A neutral missing O atom in trigonal BiMn2O6 (space group P-31m) (O-rich) was studied in r2SCAN meta-GGA, where its E_f equals 1.52 eV. Within r2SCAN, from the Fermi surface, cubic NaO6Re2 (space group Fm-3m) is found to have a mean plasma energy ħω_p of 5.89 eV.